Computed values

1. Zr2Zn3Al (space group Fmmm, No. 69): r2SCAN Drude plasma energy ħΩ_p 3.30 eV, rms band velocity at the Fermi level 4.10 ×10⁵ m/s, product of electrical resistivity ρ and carrier mean free path λ 19.4 ×10⁻¹⁶ Ω m², ωp,min 3.11 eV, largest intraband plasma frequency 3.56 eV, electrical resistivity times electron mean free path (ρ·λ) for transport along the best axis 17.3 ×10⁻¹⁶ Ω m²
2. Zr3NiIr2Al3 (space group P-62m, No. 189): r2SCAN Drude plasma energy ħΩ_p 3.52 eV, rms band velocity at the Fermi level 4.31 ×10⁵ m/s, product of electrical resistivity ρ and carrier mean free path λ 19.0 ×10⁻¹⁶ Ω m², ωp,min 1.69 eV, largest intraband plasma frequency 5.62 eV, electrical resistivity times electron mean free path (ρ·λ) for transport along the best axis 7.95 ×10⁻¹⁶ Ω m²
3. TaCoAl5 (space group P4/mmm): r2SCAN Drude plasma energy ħΩ_p 4.93 eV, rms band velocity at the Fermi level 5.73 ×10⁵ m/s, product of electrical resistivity ρ and carrier mean free path λ 12.6 ×10⁻¹⁶ Ω m², ωp,min 3.59 eV, largest intraband plasma frequency 5.48 eV, electrical resistivity times electron mean free path (ρ·λ) for transport along the best axis 10.4 ×10⁻¹⁶ Ω m²
4. TiW2 (space group P-3m1, No. 164): r2SCAN Drude plasma energy ħΩ_p 5.24 eV, rms band velocity at the Fermi level 4.66 ×10⁵ m/s, product of electrical resistivity ρ and carrier mean free path λ 9.39 ×10⁻¹⁶ Ω m², ωp,min 5.20 eV, largest intraband plasma frequency 5.34 eV, electrical resistivity times electron mean free path (ρ·λ) for transport along the best axis 8.58 ×10⁻¹⁶ Ω m²
5. La2Cu2Ga (space group Immm, No. 71): r2SCAN Drude plasma energy ħΩ_p 3.73 eV, rms band velocity at the Fermi level 3.49 ×10⁵ m/s, product of electrical resistivity ρ and carrier mean free path λ 13.2 ×10⁻¹⁶ Ω m², ωp,min 3.37 eV, largest intraband plasma frequency 4.27 eV, electrical resistivity times electron mean free path (ρ·λ) for transport along the best axis 10.1 ×10⁻¹⁶ Ω m²
6. Zr3AuN (space group Cmcm, No. 63): r2SCAN Drude plasma energy ħΩ_p 3.19 eV, rms band velocity at the Fermi level 3.28 ×10⁵ m/s, product of electrical resistivity ρ and carrier mean free path λ 17.2 ×10⁻¹⁶ Ω m², ωp,min 2.56 eV, largest intraband plasma frequency 3.82 eV, electrical resistivity times electron mean free path (ρ·λ) for transport along the best axis 13.4 ×10⁻¹⁶ Ω m²
7. SrLa2Se3 (space group Immm, No. 71): r²SCAN+rVV10 Drude plasma energy ħΩ_p 4.19 eV, rms band velocity at the Fermi level 6.57 ×10⁵ m/s, product of electrical resistivity ρ and carrier mean free path λ 18.9 ×10⁻¹⁶ Ω m², ωp,min 3.50 eV, largest intraband plasma frequency 4.55 eV, electrical resistivity times electron mean free path (ρ·λ) for transport along the best axis 16.7 ×10⁻¹⁶ Ω m²
8. La2Pd5P2 (space group P4/mmm, No. 123): r2SCAN Drude plasma energy ħΩ_p 2.48 eV, rms band velocity at the Fermi level 4.44 ×10⁵ m/s, product of electrical resistivity ρ and carrier mean free path λ 39.6 ×10⁻¹⁶ Ω m², ωp,min 2.45 eV, largest intraband plasma frequency 2.55 eV, electrical resistivity times electron mean free path (ρ·λ) for transport along the best axis 38.0 ×10⁻¹⁶ Ω m²